Simulation summary

NiPdPt10 (space group P2/m, monoclinic) by PET-OMat-S (machine-learned potential) => unit cell volume 184.9 Å³, number of atoms in the cell 12, volume per atom 15.41 Å³
ordered Sn0.75Si0.25O2 (space group R-3, rhombohedral) by DFT-PBEsol => cell volume (hexagonal axes) 372.4 Å³, number of atoms in the cell 36
InAu2Sb (space group R-3m) by DFT (LDA) (remark: doubtful: it relaxed to a cell whose proportions differ from the given one's by over 8%) => unit cell volume (hexagonal axes) 258.5 Å³, number of formula units Z 3
BaNi4O7 (space group P6_3/m, hexagonal) by SevenNet-0 (machine-learned potential) => volume of the unit cell (Z = 2) 302.3 Å³
Bi6VO12 (space group R-3) by DFT (r2SCAN) => volume of the unit cell (hexagonal axes, Z = 3) 838.5 Å³
Ba6Mg23 (space group Fm-3m, cubic) by r2SCAN+rVV10 => unit cell volume (116 atoms) 3483 Å³
AgBC4P4 (space group P-43m, cubic) by hybrid DFT (HSE06) => cell volume 278.2 Å³, number of atoms in the cell 10, volume per atom 27.82 Å³
Cs2PbSn2Te4 (space group C2/m, monoclinic) by DFT (r2SCAN) => unit cell volume (Z = 2) 733.8 Å³
GeO10Zr4 (space group I4/mmm, tetragonal) by DFT-PBEsol => conventional cell volume (30 atoms) 316.9 Å³
Ag2CdS2Se2Si (space group P1, triclinic) by MACE-MPA-0 (machine-learned potential) => cell volume 198.4 Å³, number of atoms in the cell 8
zinc-blende CuCl (space group F-43m) by DFT (LDA) => volume of the conventional unit cell (8 atoms) 142.9 Å³, volume per atom 17.86 Å³
AgCdPtZn (space group P4mm, tetragonal) by AM05 => unit cell volume 65.11 Å³, number of atoms in the cell 4
Ge4Se5Sr (space group Immm, orthorhombic) by DFT (r2SCAN) => cell volume (20 atoms) 484.4 Å³, volume per atom 24.22 Å³
Li5NaS3Se3Zn3 (space group P31m, trigonal) by DFT (r2SCAN) => volume of the conventional unit cell (15 atoms) 278.2 Å³
FeNi3Zr2 (space group R-3m, rhombohedral) by PET-OMat-S (machine-learned potential) => conventional cell volume (hexagonal axes) 253.5 Å³, number of formula units Z 3
O11Zr6 (space group Pmm2, orthorhombic) by DFT (r2SCAN) => unit cell volume (Z = 1) 201.8 Å³, volume per atom 11.87 Å³
Hf2ScSi2 (space group P4/mbm, tetragonal) by DFT (r2SCAN) => volume of the unit cell (Z = 2) 182.0 Å³
GaInS4Zn (space group I-4, tetragonal) by r2SCAN+D4 => unit cell volume 309.3 Å³, number of atoms in the cell 14, volume per atom 22.09 Å³
HfZrSi2O8 (space group I-4m2) by hybrid DFT (HSE06) => unit cell volume 258.6 Å³, number of formula units Z 2, volume per atom 10.78 Å³
Pb2Mg2S3Se (space group Pmm2) by WC => cell volume (8 atoms) 235.3 Å³, volume per atom 29.41 Å³
Al2NbTa2W3 (space group C2, monoclinic) by PET-OMAD-S (machine-learned potential) => cell volume V (16 atoms) 257.2 Å³
AlRh2W (space group I4/mmm, tetragonal) by MACE-MPA-0 (machine-learned potential) => conventional cell volume 114.2 Å³, number of atoms in the cell 8
ordered Mg0.4Zn0.6Se (space group R3m, rhombohedral) by DFT-PBEsol => unit cell volume (hexagonal axes, 30 atoms) 714.2 Å³, volume per atom 23.81 Å³
CdAg (space group Pm-3m) by r2SCAN+rVV10 => volume of the unit cell 36.84 Å³, number of atoms in the cell 2, volume per atom 18.42 Å³